First-principles data

When hexagonal Al3Ir [#194] is calculated with r2SCAN meta-GGA, the logarithmic mean energy of the phonons that couple in r2SCAN is 13.5 meV, the London penetration depth without defects in r2SCAN is 73 nm, the coherence length without defects in r2SCAN is 229 nm, the spread of the superconducting gap over the Fermi surface in r2SCAN is 125 % and the product of λ and the phonons' mean square energy in r2SCAN is 245 meV².
When tetragonal Ag2Y3Sc [#123] is calculated with GGA-PBEsol, the elastic constant C33 is 79.62 GPa, the elastic constant C44 is 39.24 GPa, the Drude plasma energy (mean over directions) is 3.156 eV, the Drude plasma energy (in the basal plane) is 3.669 eV, the resistivity times mean free path, ρλ (mean over directions) is 16.60 10⁻¹⁶ Ω m² and the resistivity times mean free path, ρλ (in the basal plane) is 12.47 10⁻¹⁶ Ω m².
When conduction electrons in heterogenite (cobalt oxyhydroxide) [#166] is calculated with HSE06 with spin–orbit coupling, the Seebeck coefficient at 900 K (doping 1e+18 per cm³) is -824 μV/K, the Seebeck coefficient at 900 K (doping 1e+19 per cm³) is -626 μV/K, the Seebeck coefficient at 900 K (doping 1e+20 per cm³) is -428 μV/K and the Seebeck coefficient at 900 K (doping 1e+21 per cm³) is -237 μV/K.
When orthorhombic PtCuPS2 [#36] is calculated with r2SCAN meta-GGA, the electronic permittivity is 17.6, the ionic permittivity is 1.88, the refractive index is 4.19, the birefringence is 0.208, the reflectance below the gap is 0.378 and the electronic polarisability is 16.8 Å³ per formula unit.